DFT results

According to r²SCAN, Sc2Ni3P4 (P-4m2) has a r2SCAN plasma frequency of 3.59 eV, a ρ(300 K) for 8 nm × 8 nm wire from r2SCAN of 47.3 μΩ cm, a Ziman resistivity ρe-ph at T = 77 K (r²SCAN) of 3.35 μΩ cm, a Drude relaxation time at room temperature (r2SCAN) of 12.7 fs, a phonon-limited (1/ρ)(dρ/dT) at room temperature of 0.388 % per K and a ρ_max/ρ_min over crystal directions in r2SCAN of 1.20.